First-principles data

When Sr<sub>2</sub>TaTcO<sub>6</sub> in Fm-3m, cubic is calculated with r²SCAN, the lowest plasma energy E<sub>p</sub> over electric-field directions is 3.10 eV, the planar-surface α<sub>s</sub> is 69 %, the plasmonic figure of merit −ε′/ε″ at 633 nm is 0.00 and the reflectivity R(λ = 633 nm) is 10 %. We ran r²SCAN on Sc<sub>3</sub>Ti<sub>2</sub>N<sub>5</sub> in I4/mmm, tetragonal and found that its lowest plasma energy E<sub>p</sub> over electric-field directions is 4.17 eV, its planar-surface α<sub>s</sub> is 50 %, its plasmonic figure of merit −ε′/ε″ at 633 nm is 0.00, its reflectivity R(λ = 633 nm) is 11 %, its T<sub>vis</sub> (daylight, 10 nm thick film) is 70 % and its ΔR between polarizations at 633 nm is 3 points. When BaMg<sub>3</sub>Te in P-6m2, hexagonal (wavelength: 532, thickness: 10) is calculated with GGA-PBEsol, the lowest plasma energy E<sub>p</sub> over electric-field directions is 1.77 eV, the reflectivity R(λ = 532 nm) is 47 %, the plasmonic figure of merit −ε′/ε″ at 532 nm is 0.14, the lightness index L* is 75, the a* (+ red, − green) is 6 and the b* (yellowness/blueness) is -1. We ran r²SCAN on Au<sub>4</sub>Zn<sub>3</sub>Al<sub>5</sub> in P-43m, cubic and found that its lowest plasma energy E<sub>p</sub> over electric-field directions is 7.74 eV, its planar-surface α<sub>s</sub> is 19 %, its plasmonic figure of merit −ε′/ε″ at 633 nm is 4.04, its reflectivity R(λ = 633 nm) is 90 % and its T<sub>vis</sub> (daylight, 10 nm thick film) is 55 %. We ran GGA-PBEsol on Nb<sub>9</sub>C<sub>8</sub> in P-31m, trigonal (wavelength: 633, thickness: 10) and found that its lowest plasma energy E<sub>p</sub> over electric-field directions is 3.33 eV, its middle principal plasma frequency normalised by the highest is 0.83, its reflectivity R(λ = 633 nm) is 59 %, its plasmonic figure of merit −ε′/ε″ at 633 nm is 0.25, its lightness index L* is 79 and its a* (+ red, − green) is 1. When Ba<sub>5</sub>Mg<sub>44</sub>P<sub>10</sub> in Cmmm, orthorhombic (wavelength: 800, thickness: 10) is calculated with r²SCAN, the lowest plasma energy E<sub>p</sub> over electric-field directions is 0.03 eV, the middle principal plasma frequency normalised by the highest is 0.99, the reflectivity R(λ = 800 nm) is 84 %, the plasmonic figure of merit −ε′/ε″ at 800 nm is 1.66, the lightness index L* is 88 and the a* (+ red, − green) is 0.00. When BaSbO3 in Pm-3m is calculated with r²SCAN, the lowest plasma energy E<sub>p</sub> over electric-field directions is 4.19 eV, the planar-surface α<sub>s</sub> is 46 % and the light transmittance τ<sub>v</sub> for a 20-nm-thick layer is 96 %. When KMo<sub>3</sub>S<sub>3</sub> in P6<sub>3</sub>/m, hexagonal is calculated with r²SCAN, the lowest plasma energy E<sub>p</sub> over electric-field directions is 0.03 eV, the planar-surface α<sub>s</sub> is 65 %, the plasmonic figure of merit −ε′/ε″ at 633 nm is 0.00, the reflectivity R(λ = 633 nm) is 34 %, the T<sub>vis</sub> (daylight, 10 nm thick film) is 47 % and the ΔR between polarizations at 633 nm is 8 points. When LiCaHg in Pnma, orthorhombic is calculated with r²SCAN, the lowest plasma energy E<sub>p</sub> over electric-field directions is 3.89 eV, the planar-surface α<sub>s</sub> is 25 %, the plasmonic figure of merit −ε′/ε″ at 350 nm is 1.48, the reflectivity R(λ = 350 nm) is 60 %, the T<sub>vis</sub> (daylight, 10 nm thick film) is 39 % and the ΔR between polarizations at 350 nm is 10 points. We ran r²SCAN+rVV10 on Cs<sub>2</sub>PtSn<sub>2</sub> in Cmmm, orthorhombic and found that its lowest plasma energy E<sub>p</sub> over electric-field directions is 0.76 eV, its planar-surface α<sub>s</sub> is 66 %, its plasmonic figure of merit −ε′/ε″ at 633 nm is 0.00, its reflectivity R(λ = 633 nm) is 19 %, its T<sub>vis</sub> (daylight, 10 nm thick film) is 71 % and its ΔR between polarizations at 633 nm is 11 points. We ran r²SCAN+rVV10 on KBaGe<sub>3</sub>Te in Cmcm, orthorhombic (wavelength: 633, thickness: 10) and found that its lowest plasma energy E<sub>p</sub> over electric-field directions is 0.68 eV, its middle principal plasma frequency normalised by the highest is 0.20, its reflectivity R(λ = 633 nm) is 46 %, its plasmonic figure of merit −ε′/ε″ at 633 nm is 0.00, its lightness index L* is 69 and its a* (+ red, − green) is 6. We ran GGA-PBEsol on Ti3O5F in P4/mmm (wavelength: 633, thickness: 10) and found that its lowest plasma energy E<sub>p</sub> over electric-field directions is 0.55 eV, its energy width ΔE of the transparent range above the lowest plasmon resonance is 0.97 eV, its reflectivity R(λ = 633 nm) is 10 %, its plasmonic figure of merit −ε′/ε″ at 633 nm is 0.00, its lightness index L* is 44 and its a* (+ red, − green) is -2. When Li<sub>15</sub>Cu<sub>8</sub>Al<sub>6</sub> in R-3m, rhombohedral is calculated with r²SCAN, the lowest plasma energy E<sub>p</sub> over electric-field directions is 4.43 eV, the planar-surface α<sub>s</sub> is 18 %, the plasmonic figure of merit −ε′/ε″ at 633 nm is 3.41, the reflectivity R(λ = 633 nm) is 87 %, the T<sub>vis</sub> (daylight, 10 nm thick film) is 56 % and the ΔR between polarizations at 633 nm is 5 points. We ran r²SCAN+rVV10 on RbMg<sub>2</sub>Bi<sub>2</sub> in I4/mmm, tetragonal and found that its lowest plasma energy E<sub>p</sub> over electric-field directions is 2.07 eV, its planar-surface α<sub>s</sub> is 67 %, its plasmonic figure of merit −ε′/ε″ at 1550 nm is 0.00, its reflectivity R(λ = 1550 nm) is 23 % and its ΔR between polarizations at 1550 nm is 34 points. We ran GGA-PBE on Ba3CdIn2 in P-3m1 (wavelength: 633, thickness: 10) and found that its lowest plasma energy E<sub>p</sub> over electric-field directions is 3.52 eV, its reflectivity R(λ = 633 nm) is 69 %, its plasmonic figure of merit −ε′/ε″ at 633 nm is 0.90, its lightness index L* is 86, its a* (+ red, − green) is -6 and its b* (yellowness/blueness) is 12. We ran r²SCAN on AgIBr in Cm (wavelength: 700, thickness: 10) and found that its lowest plasma energy E<sub>p</sub> over electric-field directions is 0.56 eV, its energy width ΔE of the transparent range above the lowest plasmon resonance is 1.13 eV, its reflectivity R(λ = 700 nm) is 41 %, its plasmonic figure of merit −ε′/ε″ at 700 nm is 0.34, its lightness index L* is 71 and its a* (+ red, − green) is -3. When CaNiZnSi in Cmcm, orthorhombic (wavelength: 633, thickness: 10) is calculated with GGA-PBEsol, the lowest plasma energy E<sub>p</sub> over electric-field directions is 5.18 eV, the middle principal plasma frequency normalised by the highest is 0.96, the reflectivity R(λ = 633 nm) is 64 %, the plasmonic figure of merit −ε′/ε″ at 633 nm is 0.68, the lightness index L* is 82 and the a* (+ red, − green) is -2. We ran r²SCAN+rVV10 on Ca<sub>2</sub>InS<sub>3</sub> in I4/mmm, tetragonal and found that its lowest plasma energy E<sub>p</sub> over electric-field directions is 0.48 eV, its planar-surface α<sub>s</sub> is 63 %, its plasmonic figure of merit −ε′/ε″ at 633 nm is 0.00, its reflectivity R(λ = 633 nm) is 9 %, its T<sub>vis</sub> (daylight, 10 nm thick film) is 92 % and its ΔR between polarizations at 633 nm is 18 points. When ZnC2 in P-3m1 (wavelength: 633, thickness: 10) is calculated with r²SCAN, the lowest plasma energy E<sub>p</sub> over electric-field directions is 0.03 eV, the reflectivity R(λ = 633 nm) is 28 %, the plasmonic figure of merit −ε′/ε″ at 633 nm is 0.00, the lightness index L* is 64, the a* (+ red, − green) is 0.00 and the b* (yellowness/blueness) is -17. We ran r²SCAN on SrSbSeF in P4/nmm, tetragonal and found that its lowest plasma energy E<sub>p</sub> over electric-field directions is 0.07 eV, its planar-surface α<sub>s</sub> is 46 %, its plasmonic figure of merit −ε′/ε″ at 633 nm is 0.00, its reflectivity R(λ = 633 nm) is 54 % and its T<sub>vis</sub> (daylight, 10 nm thick film) is 82 %. We ran r²SCAN on Li<sub>3</sub>Ag<sub>2</sub>H<sub>2</sub> in R-3m, rhombohedral and found that its lowest plasma energy E<sub>p</sub> over electric-field directions is 1.67 eV, its planar-surface α<sub>s</sub> is 34 % and its middle principal plasma frequency normalised by the highest is 1. When Li6NiZn2Si3 in Imm2 is calculated with r²SCAN, the lowest plasma energy E<sub>p</sub> over electric-field directions is 4.25 eV, the planar-surface α<sub>s</sub> is 45 %, the plasmonic figure of merit −ε′/ε″ at 555 nm is 0.00, the reflectivity R(λ = 555 nm) is 28 %, the T<sub>vis</sub> (daylight, 10 nm thick film) is 58 % and the ΔR between polarizations at 555 nm is 3 points. We ran GGA-PBEsol on ordered PtIn<sub>1.5</sub>Al<sub>0.5</sub> in I-42d, tetragonal (wavelength: 633, thickness: 10) and found that its lowest plasma energy E<sub>p</sub> over electric-field directions is 7.01 eV, its middle principal plasma frequency normalised by the highest is 0.97, its reflectivity R(λ = 633 nm) is 80 %, its plasmonic figure of merit −ε′/ε″ at 633 nm is 2.26, its lightness index L* is 82 and its a* (+ red, − green) is 12. When LiMgAuIn in F-43m, cubic (wavelength: 633, thickness: 10) is calculated with GGA-PBEsol, the lowest plasma energy E<sub>p</sub> over electric-field directions is 7.12 eV, the energy width ΔE of the transparent range above the lowest plasmon resonance is 0.00 eV, the reflectivity R(λ = 633 nm) is 25 %, the plasmonic figure of merit −ε′/ε″ at 633 nm is 0.00, the lightness index L* is 73 and the a* (+ red, − green) is -12. We ran r²SCAN on MgPtSn in F-43m and found that its lowest plasma energy E<sub>p</sub> over electric-field directions is 7.36 eV, its planar-surface α<sub>s</sub> is 24 %, its plasmonic figure of merit −ε′/ε″ at 633 nm is 3.04, its reflectivity R(λ = 633 nm) is 85 % and its T<sub>vis</sub> (daylight, 10 nm thick film) is 61 %. When BaPaNi<sub>2</sub>P<sub>2</sub> in P-3m1, trigonal (wavelength: 633, thickness: 10) is calculated with r²SCAN, the lowest plasma energy E<sub>p</sub> over electric-field directions is 1.52 eV, the reflectivity R(λ = 633 nm) is 48 %, the plasmonic figure of merit −ε′/ε″ at 633 nm is 0.00, the lightness index L* is 74, the a* (+ red, − green) is 1 and the b* (yellowness/blueness) is 8. When MgZnGa in P4/nmm, tetragonal (wavelength: 633, thickness: 10) is calculated with GGA-PBEsol, the lowest plasma energy E<sub>p</sub> over electric-field directions is 4.89 eV, the reflectivity R(λ = 633 nm) is 68 %, the plasmonic figure of merit −ε′/ε″ at 633 nm is 0.04, the lightness index L* is 88, the a* (+ red, − green) is -1 and the b* (yellowness/blueness) is -6. We ran r²SCAN+rVV10 on Cu<sub>3</sub>Te<sub>2</sub>Se in Pmmn, orthorhombic and found that its lowest plasma energy E<sub>p</sub> over electric-field directions is 1.26 eV, its planar-surface α<sub>s</sub> is 52 %, its plasmonic figure of merit −ε′/ε″ at 633 nm is 0.30, its reflectivity R(λ = 633 nm) is 44 %, its T<sub>vis</sub> (daylight, 10 nm thick film) is 60 % and its ΔR between polarizations at 633 nm is 45 points. We ran r²SCAN on TiHO in Pmmn, orthorhombic and found that its lowest plasma energy E<sub>p</sub> over electric-field directions is 1.85 eV, its planar-surface α<sub>s</sub> is 50 %, its plasmonic figure of merit −ε′/ε″ at 633 nm is 0.31, its reflectivity R(λ = 633 nm) is 53 %, its T<sub>vis</sub> (daylight, 10 nm thick film) is 74 % and its ΔR between polarizations at 633 nm is 69 points. We ran r²SCAN on Os<sub>2</sub>O<sub>5</sub>Cl<sub>2</sub> in I4/mmm, tetragonal and found that its lowest plasma energy E<sub>p</sub> over electric-field directions is 0.69 eV, its planar-surface α<sub>s</sub> is 43 % and its T<sub>vis</sub> (daylight, 20 nm thick film) is 35 %. When LiMg2Au in Fm-3m (wavelength: 633, thickness: 10) is calculated with GGA-PBEsol, the lowest plasma energy E<sub>p</sub> over electric-field directions is 7.33 eV, the middle principal plasma frequency normalised by the highest is 1, the energy width ΔE of the transparent range above the lowest plasmon resonance is 0.00 eV, the reflectivity R(λ = 633 nm) is 85 %, the plasmonic figure of merit −ε′/ε″ at 633 nm is 3.21 and the lightness index L* is 82. When ScMgAu<sub>2</sub> in Fm-3m, cubic (wavelength: 633, thickness: 10) is calculated with GGA-PBEsol, the lowest plasma energy E<sub>p</sub> over electric-field directions is 6.55 eV, the middle principal plasma frequency normalised by the highest is 1, the reflectivity R(λ = 633 nm) is 57 %, the plasmonic figure of merit −ε′/ε″ at 633 nm is 0.68, the lightness index L* is 77 and the a* (+ red, − green) is 4.